DFT results

| Formula | Space group | System | Functional | Remark | Result |
|---|---|---|---|---|---|
| PtCd2In | P4/mmm, #123 | - | DFT-LDA | - | V/N 18 Å³/atom |
| CeMgAg | P-62m, #189 | - | r2SCAN meta-GGA | - | principal EFG component Vzz at the Mg site -0.22 ×10²¹ V/m²; asymmetry parameter of the electric field gradient at Mg 0.55; magnitude of the Mg quadrupole coupling constant 1.06 MHz; highest-frequency Mg NQR line 0.302 MHz |
| Au2Ag (0 0 1) surface | I4/mmm, #139 | 12.3 Å thick | PBEsol+D3 | - | theoretical electronic band gap 0.0 eV |
| AgNbS3 | Cmcm | - | r2SCAN meta-GGA | - | Drude plasma frequency 0.41 eV; root-mean-square Fermi velocity 2.26 ×10⁵ m/s; resistivity–mean free path product (ρλ) 701 ×10⁻¹⁶ Ω m²; min. plasma freq. 0.29 eV; largest principal value of ωp 0.57 eV; ρλ along the most favorable axis 393 ×10⁻¹⁶ Ω m² |
| Cs3Bi2Br9 | P-3m1, #164 | lead atom occupying a bismuth lattice site (PbBi), at the allowed chemical potentials that minimize its formation energy | r2SCAN+rVV10 with HSE06 band edges | - | defect formation energy E^f for a mid-gap Fermi level 0.69 eV |
| MgCd2Ga | Cmcm | - | r2SCAN meta-GGA | doubtful: it relaxed to a cell whose proportions differ from the given one's by over 8% | DOS within ~0.4 eV of EF 0.252 states/eV per atom; alloy formation enthalpy from the Cmcm parent compounds Mg3Ga and Cd3Ga -39.38 meV atom⁻¹ |
| LiAg3O2 | Ibam | - | r2SCAN meta-GGA | - | bulk/shear modulus ratio 3.71; vl 3.89 km/s; speed of sound (transverse waves) 1.73 km/s; mean sound velocity vm 1.95 km/s; θD 241 K; theoretical minimum κL 0.70 W/mK |
| Ir3Ge4 | C2/m, #12 | - | r2SCAN meta-GGA | - | volume-specific absorption cross-section σ_abs/V of a small sphere in H₂O (400–700 nm) 11 μm²/μm³; volume-specific absorption cross-section σ_abs/V of a small sphere in H₂O (700–1350 nm) 7.1 μm²/μm³ |
| Y5Mo2O12 (1 1 -2) surface | C2/m, #12 | - | RPBE | on (11−2), O next to Y, H to O and Y | activation barrier Ea for H2O(ads) dissociation calculated with the RPBE functional 0.04 eV |
| TlCu6O8I | Fm-3m, #225 | - | r2SCAN meta-GGA | - | principal EFG component Vzz at the O site -7.77 ×10²¹ V/m²; asymmetry parameter of the electric field gradient at O 0.00; magnitude of the O quadrupole coupling constant 4.81 MHz; highest-frequency O NQR line 1.44 MHz |
| AgPS | Pnma, #62 | - | an independent-particle absorption spectrum (r2SCAN, shifted to HSE06's gap) | - | theoretical absorption onset offset E_onset − Eg 0.29 eV; refractive-index anisotropy at 589 nm 0.659; n(589 nm) 3.23 |
| Rb6MgO4 | P63mc | - | r2SCAN meta-GGA | - | principal EFG component Vzz at the Mg site -0.28 ×10²¹ V/m²; asymmetry parameter of the electric field gradient at Mg 0.00; magnitude of the Mg quadrupole coupling constant 1.36 MHz; highest-frequency Mg NQR line 0.408 MHz |
| Sc3HfAs4 | Cmmm | - | r2SCAN meta-GGA | - | imaginary part of the dielectric constant due to interband transitions at 3 eV 12; imaginary part of the dielectric constant due to interband transitions at 5 eV 11 |
| Y4Sb2AsTe | P2/m, #10 | - | r2SCAN+rVV10 | - | stiffness coefficient c44 61.1 GPa; stiffness coefficient c55 61.1 GPa; stiffness coefficient c66 46.9 GPa; stiffness coefficient c15 -21.2 GPa; stiffness coefficient c25 21.4 GPa; stiffness coefficient c35 0.8 GPa |
| MgPtPdSn | F-43m, #216 | - | r2SCAN meta-GGA | - | DOS within ~0.2 eV of EF 0.338 states/eV per atom; Fermi velocity averaged over the Fermi surface 9.951 10⁵ m/s; free-carrier plasma energy averaged over all directions 7.355 eV; orientation-averaged ρλ product 9.309 10⁻¹⁶ Ω m² |
| AgMgGaTe3 | Cm, #8 | - | r2SCAN+rVV10 and r2SCAN | - | hole Fröhlich coupling constant 0.609; stabilisation energy of the hole polaron 17 meV; hole polaron effective mass 0.71 m_e; average LO phonon energy 27 meV |
| CrPd2 | P21/m, #11 | (001) biaxial strain, ε∥ = +2.4%, ε⊥ = 0 | PET-OMat-S (machine-learned potential) | - | strain energy Es 13.59 meV atom⁻¹; average in-plane stress (σxx + σyy)/2 (tensile > 0) 5.714 GPa |
| La4SnTe2S | Imma, #74 | - | r2SCAN+rVV10 | - | average Bader charge of La 1.53 e; average Bader charge of Sn -1.81 e; average Bader charge of Te -1.39 e; average Bader charge of S -1.55 e |
| La4Ni8CuAgSb6 | I-42m, #121 | - | r2SCAN meta-GGA | - | formation energy -0.7 eV atom⁻¹ |
| Rb2PdO2 | Immm | (010) surface, 12.3 Å film | HSE12s | - | surface electron affinity 1.5 eV |
| Hf2MnRh | Fm-3m, #225 | - | r2SCAN meta-GGA | - | L* (CIELAB colour) 77; redness (a*) 2; CIELAB yellow-blue coordinate b* 1; chroma C* 3 |
| LaPd4Zn6 | P-6m2, #187 | - | r2SCAN meta-GGA | - | resistivity × MFP, worst axis 23.0 ×10⁻¹⁶ Ω m² |
| CdIr2O6 | P-31m, #162 | - | r2SCAN meta-GGA | - | basal-plane hole effective mass 1.7 m_e; effective hole mass along the crystallographic c axis 4.5 m_e |
| amorphous GeSiAsSe (atomic ratio Ge:Si:As:Se = 9:10:27:54) | - | - | r2SCAN+rVV10 | a learned potential made the glass; this method failed its lab check; its conductivities tend to be low | Allen-Feldman thermal conductivity at 100 K 0.126 W/mK; Allen-Feldman thermal conductivity at 150 K 0.134 W/mK; Allen-Feldman thermal conductivity at 200 K 0.138 W/mK; Allen-Feldman thermal conductivity at 250 K 0.140 W/mK; Allen-Feldman thermal conductivity at 400 K 0.142 W/mK; Allen-Feldman thermal conductivity at 500 K 0.143 W/mK |